First-principles data

| Formula | Symmetry | Theory | Conventional cell volume [Å³] | Number of atoms in the cell | Volume per atom [Å³] |
|---|---|---|---|---|---|
| HfNbGe₄ | F222 | PET-MAD-S 1.6 (machine-learned potential) | 402.6 | 24 | 16.77 |